First-principles data

r²SCAN predicts that Gd2MoO6 (C2/c) has a unit-cell volume (72 atoms) of 952.6 Å³. MACE-MPA-0 (machine-learned potential) predicts that Ge5SiN8 (Pm) has a volume of the conventional unit cell of 172.2 Å³ and a number of formula units Z of 1. rVV10 predicts that Bi4Se4IBr2Cl (Cm) has a volume of the unit cell (24 atoms) of 794.3 Å³. MACE-MPA-0 (machine-learned potential) gives Rh4NiAgAl6 (C2/m) a unit cell volume of 329.5 Å³, a number of formula units Z of 2 and a volume per atom of 13.73 Å³. r²SCAN predicts that ordered W0.625Mo0.375 (P4/mmm, #123) has a cell volume V of 126.4 Å³ and a number of atoms in the cell of 8. r2SCAN+rVV10 predicts that Lu3NCl6 (C2/m) has a cell volume V (Z = 4) of 940.8 Å³. r2SCAN+U predicts that Ni3O5B (Pbam, #55) has a cell volume V of 327.6 Å³ and a number of atoms in the cell of 36. LDA gives O1-nickel dioxide a unit cell volume of 27.72 Å³, a number of formula units Z of 1 and a volume per atom of 9.241 Å³. LDA predicts that fcc silver has a unit-cell volume (4 atoms) of 64.13 Å³. r²SCAN gives BaAsF (C2/m, #12) a cell volume V (12 atoms) of 296.2 Å³ and a volume per atom of 24.68 Å³. r²SCAN gives MgCa2O3 (Immm, #71) a unit cell volume (Z = 2) of 148.2 Å³. r2SCAN+rVV10 predicts that Mg2Rb3Br7 (I4/mmm, #139) has a volume of the conventional unit cell of 762.5 Å³ and a number of atoms in the cell of 24. MACE-MPA-0 (machine-learned potential) gives Lu6Zn5Si (Cmmm) a cell volume V (24 atoms) of 501.7 Å³. SevenNet-0+D3(BJ) (machine-learned potential) gives indium monotelluride (C2/m, #12) (remark: doubtful: it relaxed to a cell whose proportions differ from the given one's by over 8%) a conventional cell volume of 234.7 Å³ and a number of atoms in the cell of 8. r²SCAN predicts that BeCN2 (Pbcm, #57) has a unit cell volume of 148.6 Å³ and a number of formula units Z of 4. MACE-MPA-0 (machine-learned potential) gives Na2AlBZrO6 (R3m, #160) a volume of the conventional unit cell (hexagonal axes, 33 atoms) of 430.1 Å³.